- Mg14AlBi in Amm2: r²SCAN interband ε2 (0.5 eV) 198, interband ε2 (0.75 eV) 119, interband ε2 (1 eV) 81, interband ε2 (1.25 eV) 45, interband ε2 (1.5 eV) 27, interband ε2 (2 eV) 13
- Hf3Rh2PdGaAl2 in Amm2: r²SCAN interband ε2 (0.5 eV) 27, interband ε2 (0.75 eV) 16, interband ε2 (1 eV) 19, interband ε2 (1.25 eV) 32, interband ε2 (1.5 eV) 26, interband ε2 (2 eV) 25
- AgMo6Se6 in C2/m: r2SCAN+rVV10 interband ε2 (0.5 eV) 1.8, interband ε2 (0.75 eV) 2.1, interband ε2 (1 eV) 1.8, interband ε2 (1.25 eV) 1.8, interband ε2 (1.5 eV) 4.7, interband ε2 (2 eV) 8.6
- Ni2GaP in P21/c: r²SCAN interband ε2 (3 eV) 14, interband ε2 (5 eV) 12
- AgSbTe in C2/m: r2SCAN+rVV10 interband ε2 (0.5 eV) 20, interband ε2 (0.75 eV) 16, interband ε2 (1 eV) 12, interband ε2 (1.25 eV) 12, interband ε2 (1.5 eV) 14, interband ε2 (2 eV) 21
- WC-type hafnium monosulfide: r²SCAN interband ε2 (3 eV) 15, interband ε2 (5 eV) 5.7
- In2Ga3 in R-3m: r²SCAN interband ε2 (3 eV) 8.2, interband ε2 (5 eV) 1.3
- ε-Cu3Sb in Pmmn: r²SCAN interband ε2 (3 eV) 15, interband ε2 (5 eV) 7.2
- TiP (titanium(III) phosphide) in P63/mmc: r²SCAN interband ε2 (0.5 eV) 30, interband ε2 (0.75 eV) 28, interband ε2 (1 eV) 28, interband ε2 (1.25 eV) 24, interband ε2 (1.5 eV) 16, interband ε2 (2 eV) 14
- Cs5Pb2S4 in C2/m: r2SCAN+rVV10 interband ε2 (3 eV) 2.0, interband ε2 (5 eV) 4.8
- MgPt2In in P4/mmm: r²SCAN interband ε2 (3 eV) 13, interband ε2 (5 eV) 6.3
- CaZnSn in P63/mmc: r²SCAN interband ε2 (0.5 eV) 1.6, interband ε2 (0.75 eV) 0.12, interband ε2 (1 eV) 2.4, interband ε2 (1.25 eV) 51, interband ε2 (1.5 eV) 24, interband ε2 (2 eV) 34
- HfZrPd3 in C2/m: r²SCAN interband ε2 (3 eV) 14, interband ε2 (5 eV) 12
- Hf4AgSi4 in C2/m: r²SCAN interband ε2 (3 eV) 14, interband ε2 (5 eV) 12
- Sc2HfCu in P4/mmm: r²SCAN interband ε2 (0.5 eV) 51, interband ε2 (0.75 eV) 38, interband ε2 (1 eV) 41, interband ε2 (1.25 eV) 32, interband ε2 (1.5 eV) 23, interband ε2 (2 eV) 13
- In4SnBi in Pmmn: r²SCAN interband ε2 (0.5 eV) 171, interband ε2 (0.75 eV) 115, interband ε2 (1 eV) 89, interband ε2 (1.25 eV) 59, interband ε2 (1.5 eV) 44, interband ε2 (2 eV) 21
- SrCu4AsP2 in P4/mmm: r²SCAN interband ε2 (3 eV) 14, interband ε2 (5 eV) 8.7
- Ca2Ni4GaP3 in P-4m2: r²SCAN interband ε2 (3 eV) 6.4, interband ε2 (5 eV) 8.4
- Ca3PdPt2 in Cmmm: r²SCAN interband ε2 (0.5 eV) 56, interband ε2 (0.75 eV) 45, interband ε2 (1 eV) 52, interband ε2 (1.25 eV) 45, interband ε2 (1.5 eV) 30, interband ε2 (2 eV) 11
- Sr2Ag3Zn5 in Ibam: r²SCAN interband ε2 (3 eV) 3.8, interband ε2 (5 eV) 3.6
- TaRu3 in R-3m: r²SCAN interband ε2 (0.5 eV) 139, interband ε2 (0.75 eV) 98, interband ε2 (1 eV) 74, interband ε2 (1.25 eV) 54, interband ε2 (1.5 eV) 41, interband ε2 (2 eV) 31
- DySe in Fm-3m: r²SCAN interband ε2 (3 eV) 1.4, interband ε2 (5 eV) 5.4
- CuAl2 (copper dialuminide) in Pnma: r²SCAN interband ε2 (3 eV) 16, interband ε2 (5 eV) 4.7
- Mg5Zn2In4 in Pbam: r²SCAN interband ε2 (0.5 eV) 181, interband ε2 (0.75 eV) 105, interband ε2 (1 eV) 60, interband ε2 (1.25 eV) 41, interband ε2 (1.5 eV) 32, interband ε2 (2 eV) 17